## Cu2MgP2O8 (space group C2)
hybrid DFT (HSE06) results
size of the largest magnetic moment inside any copper atomic sphere: 0.79 Bohr magnetons

## CrCuTl2Br6 (space group Fm-3m)
hybrid DFT (HSE06) results
size of the largest magnetic moment inside any chromium atomic sphere: 3.02 Bohr magnetons